{"formula": "MgTa3Ru4", "sg": "I4/mmm", "xc": "DFT (r2SCAN)", "Vzz(Mg) [×10²¹ V/m²]": 0.05, "EFG asymmetry parameter η at the Mg site": 0.00, "absolute value of the nuclear quadrupole coupling constant of magnesium [MHz]": 0.254, "highest Mg NQR frequency [MHz]": 0.076, "Vzz(Ru) [×10²¹ V/m²]": 0.21, "EFG asymmetry parameter η at the Ru site": 0.94}
{"formula": "Sc8FeSn2", "sg": "Immm", "xc": "DFT (r2SCAN)", "Sc 3d partial density of states at the Fermi level per eV per Sc atom": 0.84, "Fe 3d partial density of states at the Fermi level per eV per Fe atom": 0.39, "Sn 5s partial density of states at the Fermi level per eV per Sn atom": 0.007, "Sn 5p partial density of states at the Fermi level per eV per Sn atom": 0.11}